First-principles data

Within PBEsol, tetragonal GeSiO4 (space group I-4m2) is found to have a unit cell volume (12 atoms) of 115.0 Å³. rutile RuO2 was studied in LDA, where its unit cell volume (6 atoms) equals 60.18 Å³.